Mg4SSeTe2 (P4mm) | PET-OMAD-S (machine-learned potential) | volume of the conventional unit cell: 180.1 Å³ | number of formula units Z: 1